Simulation summary

CsRbLi4Cl6 (C2/m) was studied in GGA-PBE, where its unit cell volume (24 atoms) equals 588.6 Å³ and its volume per atom equals 24.52 Å³.

SrRu2Si2 (I4/mmm) was studied in HSE06, where its unit cell volume equals 182.7 Å³ and its number of atoms in the cell equals 10.

Within HSE06, monoclinic CaO2 (C2/c) is found to have a unit cell volume of 148.7 Å³ and a number of atoms in the cell of 12.

monoclinic Pb2LaTaO6 (C2/m) was studied in GGA-PBEsol, where its unit cell volume equals 305.1 Å³, its number of atoms in the cell equals 20 and its volume per atom equals 15.26 Å³.

Within r²SCAN, orthorhombic Ga5PAs4 (Imm2) is found to have a unit cell volume of 444.3 Å³ and a number of formula units Z of 2.

CaMg14Sn (Amm2) was studied in r²SCAN, where its unit cell volume (32 atoms) equals 751.7 Å³.

Al5N2P3 (R3m) was studied in r²SCAN, where its unit cell volume (hexagonal axes, Z = 3) equals 484.2 Å³.

Within r²SCAN, Cu8TeS5 (F-43m) is found to have a unit cell volume (56 atoms) of 962.6 Å³ and a volume per atom of 17.19 Å³.